First-principles data

At the DFT (r2SCAN) level, Sc5PtCu2 (I4/mcm, #140) shows a zz component of the Cu electric-field-gradient tensor in its principal axis system of 6.84 ×10²¹ V/m², an asymmetry parameter η of the Cu EFG tensor of 0.82, a modulus of the copper nuclear quadrupole coupling e²Qq/h of 36.4 MHz and a highest Cu NQR frequency of 20.1 MHz.

At the DFT (r2SCAN) level, Hf2ZrTaN4 (P2/m, #10) shows a density of states at the Fermi energy of 0.34 per eV per atom.

At the r2SCAN+rVV10 level, Sb7O6F9 (Aem2, #39) shows an occupation n_2p per F atom of 5.6 and a centroid of the occupied F 2p PDOS (E_VBM = 0) of -4.40 eV.

According to DFT-PBEsol, AlB2-type yttrium diboride has a formation energy of -0.63 eV atom⁻¹.